Simulation summary

K3SrF5 (space group P21/m, no. 11); r²SCAN; atomic volume: 18.5 Å³/atom
BaMgMo2O8 (space group P-3m1, no. 164); r²SCAN; me* (∥ ab): 4.7 m_e; c-axis electron effective mass: 12 m_e
Si(001)–V2B3 interface; r²SCAN with HSE06 band edges (remark: this method failed its lab check); Schottky barrier to the conduction band: 0.51 eV; Schottky barrier to the valence band: 0.61 eV
Cr2Si (space group Pmmn, no. 59); r²SCAN+rVV10; atomic volume: 11.8 Å³/atom
Ca3Mn2CmO8 (space group P4mm); r²SCAN+U; transport spin polarisation: 100 %
Y8NiCu2 (space group C2/m); r²SCAN; modulus of elasticity in shear: 21.8 GPa; elastic modulus: 57.5 GPa; Poisson's ratio: 0.32; crystal density: 5.25 g/cm^3; inverse volume compressibility: 52.7 GPa; Ranganathan–Ostoja-Starzewski anisotropy index: 1.3
CsCl-type TmAu; optPBE-vdW; net spin moment: 0.65 μ_B/atom
Ta2NbTe2Se4 (space group P3m1, no. 156); HSE; theoretical bandgap: 0.00 eV